First-principles data

Ca<sub>3</sub>P (Pnma) by r2SCAN+rVV10 -> hull distance 93 meV per atom, energy of cohesion 3.31 eV per atom, DOS at E<sub>F</sub> 0.27 per eV per atom, band value of the electronic specific heat coefficient 2.56 mJ/(mol K²), density ρ 2.06 g/cm^3
Ca<sub>3</sub>ZnAl<sub>4</sub> (Pmmn) by r2SCAN meta-GGA -> hull distance 49 meV per atom, energy of cohesion 3.06 eV per atom, DOS at E<sub>F</sub> 0.23 per eV per atom, band value of the electronic specific heat coefficient 4.40 mJ/(mol K²), density ρ 2.47 g/cm^3
Sc<sub>2</sub>Po<sub>3</sub> (C2/m) by r2SCAN+rVV10 -> hull distance 0.0 meV per atom, energy of cohesion 4.26 eV per atom, DOS at E<sub>F</sub> 0.02 per eV per atom, band value of the electronic specific heat coefficient 0.25 mJ/(mol K²), density ρ 7.47 g/cm^3, spin-orbit-corrected formation energy per atom -1.001 eV per atom
B2 EuTe by r2SCAN+rVV10 -> hull distance 254 meV per atom, energy of cohesion 4.17 eV per atom, DOS at E<sub>F</sub> 0.23 per eV per atom, band value of the electronic specific heat coefficient 1.06 mJ/(mol K²), density ρ 7.43 g/cm^3, spin-orbit-corrected formation energy per atom -1.708 eV per atom [measured: EuTe (phase not stated): density = 6.48 g/cm³ (298 K, cubic crystals); EuTe (rock-salt, Fm-3m): formation enthalpy = -389.9 kJ/mol (298 K)]
L12 TiZn<sub>3</sub> (Pm-3m) by r2SCAN meta-GGA -> hull distance 1 meV per atom, energy of cohesion 2.50 eV per atom, DOS at E<sub>F</sub> 0.62 per eV per atom, band value of the electronic specific heat coefficient 5.88 mJ/(mol K²), density ρ 6.95 g/cm^3
BaAu2Zn (Pnma) by r2SCAN meta-GGA -> hull distance 67 meV per atom, energy of cohesion 3.18 eV per atom, DOS at E<sub>F</sub> 0.43 per eV per atom, band value of the electronic specific heat coefficient 4.12 mJ/(mol K²), density ρ 10.43 g/cm^3, spin-orbit-corrected formation energy per atom -0.586 eV per atom
Sc<sub>2</sub>MgAl<sub>9</sub> (P4/mmm) by r2SCAN meta-GGA -> hull distance 22 meV per atom, energy of cohesion 3.81 eV per atom, DOS at E<sub>F</sub> 0.36 per eV per atom, band value of the electronic specific heat coefficient 10.2 mJ/(mol K²), density ρ 2.88 g/cm^3
La2Sc2Bi2P (I4/mmm) by r2SCAN+rVV10 -> hull distance 98 meV per atom, energy of cohesion 4.81 eV per atom, DOS at E<sub>F</sub> 0.79 per eV per atom, band value of the electronic specific heat coefficient 13.09 mJ/(mol K²), density ρ 6.81 g/cm^3, spin-orbit-corrected formation energy per atom -1.145 eV per atom
Y<sub>5</sub>Si<sub>2</sub>Sb<sub>2</sub> (Cmce) by r2SCAN+rVV10 -> hull distance 0.0 meV per atom, energy of cohesion 5.20 eV per atom, DOS at E<sub>F</sub> 0.70 per eV per atom, band value of the electronic specific heat coefficient 14.85 mJ/(mol K²), density ρ 5.32 g/cm^3, spin-orbit-corrected formation energy per atom -1.094 eV per atom
WRuB<sub>4</sub> (P-6m2) by r2SCAN meta-GGA -> hull distance 44 meV per atom, energy of cohesion 6.82 eV per atom, DOS at E<sub>F</sub> 0.33 per eV per atom, band value of the electronic specific heat coefficient 4.62 mJ/(mol K²), density ρ 9.89 g/cm^3, spin-orbit-corrected formation energy per atom -0.306 eV per atom
Ti<sub>3</sub>InCN (P-3m1) by r2SCAN meta-GGA -> hull distance 14 meV per atom, energy of cohesion 5.97 eV per atom, DOS at E<sub>F</sub> 0.43 per eV per atom, band value of the electronic specific heat coefficient 6.06 mJ/(mol K²), density ρ 6.04 g/cm^3
V<sub>2</sub>PdN (R3m) by r2SCAN meta-GGA -> hull distance 77 meV per atom, energy of cohesion 5.35 eV per atom, DOS at E<sub>F</sub> 0.58 per eV per atom, band value of the electronic specific heat coefficient 5.48 mJ/(mol K²), density ρ 8.03 g/cm^3